Simulation summary

Formula; Symmetry; Method; Result
rhombohedral NaAsF6; R-3; LDA; cell volume (hexagonal axes, 24 atoms) 276.7 Å³
Au2Cu2InSn; I4mm, No. 107; PET-OMAD-S (machine-learned potential); cell volume V (Z = 2) 210.0 Å³
GeW2O7; P2/c; r2SCAN+U+rVV10; "unit cell volume 249.0 Å³; number of formula units Z 2"
B2AlInPAs3; Cm, No. 8; LDA; "cell volume V 290.1 Å³; number of atoms in the cell 16"
BeB2O4; Cc, No. 9; r²SCAN; "volume of the unit cell 397.6 Å³; number of atoms in the cell 56; volume per atom 7.100 Å³"
SnSi5; P3m1; PET-MAD-S 1.6 (machine-learned potential); "volume of the unit cell 134.2 Å³; number of formula units Z 1"
AgCuHgGeSe4; Aem2, No. 39; PET-OMat-S (machine-learned potential); "volume of the conventional unit cell 829.8 Å³; number of formula units Z 4"
CsTbZnSe3; Cmcm, No. 63; HSE06; "volume of the conventional unit cell 745.4 Å³; number of atoms in the cell 24"
BaSrBi; I4/mmm, No. 139; PET-MAD-S 1.6 (machine-learned potential); unit cell volume (12 atoms) 496.5 Å³
Ca2PdPtN2; Pmmm, No. 47; PBEsol; "unit-cell volume (6 atoms) 98.10 Å³; volume per atom 16.35 Å³"
alpha-HgI2; P4_2/nmc, No. 137; HSE06+D3; "unit cell volume (Z = 2) 231.4 Å³; volume per atom 38.57 Å³"
Sr2AlSbO5; P2_1, No. 4; r²SCAN; "unit cell volume 271.4 Å³; number of atoms in the cell 18"
YInAl2O6; Imm2, No. 44; PBE; "cell volume V (Z = 2) 207.3 Å³; volume per atom 10.37 Å³"
VRh3; Pm-3m, No. 221; PET-MAD-S 1.6 (machine-learned potential); "unit-cell volume 53.68 Å³; number of formula units Z 1"
RbKW2O6; Fm-3m, No. 225; PBEsol; "unit-cell volume 487.8 Å³; number of atoms in the cell 40"
La6Mg2ON; Fm-3m; r2SCAN+rVV10; "cell volume 1080 Å³; number of formula units Z 4"